First-principles data

1. monoclinic TiPO4F (#15): r2SCAN mean Bader basin volume (Ti) 6.7 Å³, mean Bader basin volume (P) 2.7 Å³, mean Bader basin volume (O) 15.2 Å³, mean Bader basin volume (F) 13.6 Å³
2. rhombohedral Al7Zr6 (#166): r2SCAN mean Bader basin volume (Zr) 18.5 Å³, mean Bader basin volume (Al) 19.0 Å³